Calculated properties

## beta-antimony(III) telluride (C2/m)
r2SCAN+rVV10 results
absorption of a small sphere in water (400 to 700 nm): 6.8 μm²/μm³
absorption of a small sphere in water (700 to 1350 nm): 1.6 μm²/μm³

## AlIn₂Pt₉ (P4/mmm)
DFT-r2SCAN results
absorption of a small sphere in water (400 to 700 nm): 11 μm²/μm³
absorption of a small sphere in water (700 to 1350 nm): 4.0 μm²/μm³